We ran r²SCAN+rVV10 on C28H38Cl2Cu2N2P2PtS2 (P-1) and found that its mean Bader basin volume (N) is 22.5 Å³, its mean Bader basin volume (H) is 6.6 Å³, its mean Bader basin volume (Pt) is 24.9 Å³, its mean Bader basin volume (Cu) is 15.2 Å³, its mean Bader basin volume (C) is 11.5 Å³ and its mean Bader basin volume (P) is 9.5 Å³. We ran r²SCAN+rVV10 on K3Bi2PuTe6 (C2/m) and found that its mean Bader basin volume (K) is 22.6 Å³, its mean Bader basin volume (Bi) is 26.6 Å³, its mean Bader basin volume (Pu) is 23.8 Å³ and its mean Bader basin volume (Te) is 48.9 Å³.